First-principles data

Task: estimate the PBE0 result for EuOs4Sb12 (space group Im-3).
Answer: Eu spin moment 6.97 Bohr magnetons and Os spin moment 0.00 Bohr magnetons

Q: What does vdW-DF2 give for EuPO4 (space group P21/c)?
A: The Eu spin moment is 6.11 Bohr magnetons.